Computed values

C24H15F6O8PS8 in P-1; r2SCAN+rVV10; volume of the conventional unit cell: 681.8 Å³; number of atoms in the cell: 62
NaAgO2 in C2/c; PBEsol; volume of the conventional unit cell: 241.0 Å³; number of atoms in the cell: 16
CaGe2 in I4/mmm; MACE-MPA-0 (machine-learned potential); volume of the conventional unit cell (Z = 2): 150.2 Å³
Ti2FeIr2PdZnGa in I212121; r2SCAN; volume of the conventional unit cell: 444.5 Å³; number of formula units Z: 4; volume per atom: 13.89 Å³